According to r2SCAN+D4, LuHS [P63/mmc] has a net moment of 0.00 μB/formula unit.

At the r2SCAN level, Ba2MgAl [No. 63] shows a net moment of 0.45 μB/formula unit.

At the r2SCAN level, VMnRu2 [No. 225] shows a net moment of 4.06 μB/formula unit.

At the rSCAN level, MnRhPtZn [No. 216] (remark: other calculations of this phase find no net moment) shows a net moment of 4.57 μB/formula unit.

At the PBE level, Cs2SnI6 [Fm-3m] shows a net moment of 0.00 μB/formula unit.

According to optB86b-vdW, Ga2Se5 [No. 12] has a net moment of 0.00 μB/formula unit.

At the r2SCAN level, Y2Mn3Sb3O14 [C2/m] shows a net moment of 4.00 μB/formula unit.

At the r2SCAN level, CuPdPt2O6 [No. 65] shows a net moment of 0.00 μB/formula unit.

At the rev-vdW-DF2 level, Sc5SbTe5 [No. 8] shows a net moment of 0.00 μB/formula unit.

At the r2SCAN+rVV10 level, CsAgUSe3 [No. 63] (remark: the magnetic order is undecided) shows a net moment of 2.00 μB/formula unit.

According to r2SCANh, orthorhombic calcium titanate has a net moment of 0.00 μB/formula unit.

At the HSE03 level, Sc2MnAgC [P4/mmm] (remark: not the ground state) shows a net moment of 3.06 μB/formula unit.

At the r2SCAN level, perovskite RbVF3 shows a net moment of 0.00 μB/formula unit.

According to r2SCAN, Na7Sr8Mn8FeH48 [P1] (remark: the magnetic order is undecided) has a net moment of 15.00 μB/formula unit.

According to r2SCAN+rVV10, Cs2PbCuCl6 [No. 139] has a net moment of 0.00 μB/formula unit.

According to r2SCAN+rVV10, Pb2TiO6 [P42/mnm] has a net moment of 0.00 μB/formula unit.

At the r2SCAN+rVV10 level, CsPO3 [Pnma] shows a net moment of 0.00 μB/formula unit.

According to r2SCAN, RuIr8 [I4/mmm] has a net moment of 0.00 μB/formula unit.

At the r2SCAN level, magnesium metaborate [No. 40] shows a net moment of 0.00 μB/formula unit.

According to rMS-RPBEl, MnBi2O6 [No. 162] (remark: not the ground state) has a net moment of 2.76 μB/formula unit.

According to r2SCAN, Ba2PdNbO6 [No. 225] has a net moment of 0.00 μB/formula unit.

At the r2SCAN level, TaFeAl2 [P-1] shows a net moment of 0.00 μB/formula unit.

At the r2SCAN level, Ni2IrPt3 [No. 65] shows a net moment of 2.69 μB/formula unit.

At the r2SCAN+rVV10 level, Mg3Al14O24 [No. 8] shows a net moment of 0.00 μB/formula unit.